Computed values

[r2SCAN+rVV10] Rb₂H₂Se (C2/c): m_e* (DOS) = 1.8 m_0, N_c at 300 K = 6.2e+19 cm⁻³, E_CB2 − E_CB1 = 0.27 eV, effective mass (holes) = 4.8 m_0, m_h* (DOS) = 11 m_0, effective density of states in the valence band at 300 K = 9.1e+20 cm⁻³
[r2SCAN+U] MgTi₂O₄ (I4₁/a): m_e* (DOS) = 1.4 m_0, N_c at 300 K = 4.2e+19 cm⁻³, energy separation to the next conduction band of the same spin = 0.16 eV, effective mass (holes) = 14 m_0, m_h* (DOS) = 17 m_0, effective density of states in the valence band at 300 K = 1.7e+21 cm⁻³
[DFT (r2SCAN)] MgOsO4 (Cmmm): m_e* (DOS) = 11 m_0, N_c at 300 K = 9.3e+20 cm⁻³, E_CB2 − E_CB1 = 0.28 eV, effective mass (holes) = 1.5 m_0, m_h* (DOS) = 8.3 m_0, effective density of states in the valence band at 300 K = 6e+20 cm⁻³
[r2SCAN+U] ZnNiPdO₄ (Imma): m_e* (DOS) = 0.63 m_0, N_c at 300 K = 1.3e+19 cm⁻³, energy separation to the next conduction band of the same spin = 0.00 eV, effective mass (holes) = 2.3 m_0, m_h* (DOS) = 5.0 m_0, effective density of states in the valence band at 300 K = 2.8e+20 cm⁻³
[DFT (r2SCAN)] Cs₂Mo₇O₂₂ (C2/c): m_e* (DOS) = 5.9 m_0, N_c at 300 K = 3.6e+20 cm⁻³, E_CB2 − E_CB1 = 0.00 eV, effective mass (holes) = 5.2 m_0, m_h* (DOS) = 7.3 m_0, effective density of states in the valence band at 300 K = 4.9e+20 cm⁻³
[r2SCAN+U+rVV10] FeWO₄Cl (P4/nmm): m_e* (DOS) = 14 m_0, N_c at 300 K = 1.3e+21 cm⁻³, energy separation to the next conduction band of the same spin = 0.00 eV, effective mass (holes) = 5.4 m_0, m_h* (DOS) = 8.0 m_0, effective density of states in the valence band at 300 K = 5.6e+20 cm⁻³
[r2SCAN+rVV10] C11H17N3O3 (Pc): m_e* (DOS) = 11 m_0, N_c at 300 K = 8.6e+20 cm⁻³, E_CB2 − E_CB1 = 0.00 eV, effective mass (holes) = 5.3 m_0, m_h* (DOS) = 5.6 m_0, effective density of states in the valence band at 300 K = 3.4e+20 cm⁻³
[r2SCAN+U] CuV5O12 (C2): m_e* (DOS) = 2.2 m_0, N_c at 300 K = 8e+19 cm⁻³, energy separation to the next conduction band of the same spin = 0.40 eV, energy separation to the opposite-spin conduction band minimum = 0.48 eV, effective mass (holes) = 21 m_0, m_h* (DOS) = 11 m_0
[DFT (r2SCAN)] GdAu₂O₄ (C2/c): m_e* (DOS) = 4.7 m_0, N_c at 300 K = 2.6e+20 cm⁻³, energy separation to the next conduction band of the same spin = 0.00 eV, effective mass (holes) = 10 m_0, m_h* (DOS) = 11 m_0, effective density of states in the valence band at 300 K = 9.4e+20 cm⁻³
[DFT (r2SCAN)] pyrochlore Dy₂Tc₂O₇: m_e* (DOS) = 6.8 m_0, N_c at 300 K = 4.5e+20 cm⁻³, energy separation to the next conduction band of the same spin = 0.00 eV, effective mass (holes) = 4.3 m_0, m_h* (DOS) = 4.3 m_0, effective density of states in the valence band at 300 K = 2.2e+20 cm⁻³
[r2SCAN+U] huntite-type SmFe₃(BO₃)₄: m_e* (DOS) = 21 m_0, N_c at 300 K = 2.3e+21 cm⁻³, energy separation to the next conduction band of the same spin = 0.00 eV, effective mass (holes) = 3.4 m_0, m_h* (DOS) = 3.4 m_0, effective density of states in the valence band at 300 K = 1.6e+20 cm⁻³
[r2SCAN+rVV10] Rb2PaI4Cl2 (C2/m): m_e* (DOS) = 9.5 m_0, N_c at 300 K = 7.3e+20 cm⁻³, energy separation to the next conduction band of the same spin = 0.01 eV, energy separation to the opposite-spin conduction band minimum = 0.51 eV, m_h* (DOS) = 20 m_0, effective density of states in the valence band at 300 K = 2.2e+21 cm⁻³
[DFT (r2SCAN)] cascandite (CaScSi₃O₈(OH)): m_e* (DOS) = 10 m_0, N_c at 300 K = 8e+20 cm⁻³, E_CB2 − E_CB1 = 0.00 eV, effective mass (holes) = 7.2 m_0, m_h* (DOS) = 7.8 m_0, effective density of states in the valence band at 300 K = 5.5e+20 cm⁻³
[DFT (r2SCAN)] LiSiS2 (P2/m): m_e* (DOS) = 1.2 m_0, N_c at 300 K = 3.5e+19 cm⁻³, E_CB2 − E_CB1 = 0.04 eV, effective mass (holes) = 0.85 m_0, m_h* (DOS) = 3.2 m_0, effective density of states in the valence band at 300 K = 1.4e+20 cm⁻³
[r2SCAN+rVV10] Tl₃Er₂YS₆ (C2/m): m_e* (DOS) = 2.0 m_0, N_c at 300 K = 7.3e+19 cm⁻³, E_CB2 − E_CB1 = 0.21 eV, effective mass (holes) = 0.36 m_0, m_h* (DOS) = 0.41 m_0, effective density of states in the valence band at 300 K = 6.6e+18 cm⁻³
[r2SCAN+U] NiCo₃F₈ (P1): m_e* (DOS) = 30 m_0, N_c at 300 K = 4e+21 cm⁻³, energy separation to the next conduction band of the same spin = 0.03 eV, m_h* (DOS) = 22 m_0, effective density of states in the valence band at 300 K = 2.6e+21 cm⁻³, spacing between the uppermost valence band and the next one of like spin = 0.02 eV